First-principles data

crystal	symmetry	functional	remark	total spin moment [μB per formula unit]
KNaPt₂Te₄	Cm, monoclinic	PBE	-	0.00
Nd₃Cu₃Bi₄	I-43d, cubic	r2SCAN	4f moments left out	0.00
honeycomb layered Na₃SbCo₂O₆	-	PBEsol	-	6.0
La₃Sb₂Te	Immm, orthorhombic	r2SCAN+rVV10	-	0.00
NaLaMgTeO₆	Pc, monoclinic	r2SCAN	-	0.00
TaPt₅Al	P4/mmm, tetragonal	r2SCAN	-	0.00
CoSn2Ge	Cmce	r2SCAN	-	0.00
orthorhombic Fe₇C₃	Pnma, orthorhombic	r2SCAN+D3	-	14.87
CaAuSb	F-43m	PBE	-	0.00
Pd₂HgTe	P-6m2, hexagonal	r2SCAN+rVV10	-	0.00
BaZn4O5	C2	r2SCAN	-	0.00
FeCo₃Al₂	P4/mmm, tetragonal	WC	-	5.10
Gd₂O₃ (gadolinium(III) oxide)	R-3c, rhombohedral	PBEsol+U	other calculations of this phase find no net moment	14.0
Sc₃CoRh₂Pt₆	C2/m, monoclinic	LDA	another spin order may be lower	1.70
Cd₂V₃NiO₈	P-1, triclinic	PBE+U	another spin order may be lower	7.0
RbSrPu₂I₈	P2/m, monoclinic	r2SCAN+U	-	11.00